{"compound": "BaCoS2O8", "space_group": "C2/m", "method": "HISS", "remark": "doubtful", "hole mass (harmonic mean over directions) [m_e]": 4.213}